DFT results

Crystal  Symmetry  Theory  Remark  Net magnetic moment [μB/formula unit]
LiFeSe₄O₁₀  #30  r2SCAN+U  -  0.00
NiVF₆  #2  r2SCAN+U  -  0.00
marcasite-type sodium superoxide  -  HSE06  -  0.00
RhAuBi₂  #164  r²SCAN  -  0.00
AuCu3-type LaPd₃  -  r²SCAN  -  0.00
Co₂Pt₂Cu  #44  HISS  another spin order may be lower  4.55
Ba2CuTeO6  C2/m  BLYP  it relaxed far from the starting structure; in its own antiferromagnetic order  0.00
β-BaZn₂As₂  #139  r2SCAN+rVV10  -  0.00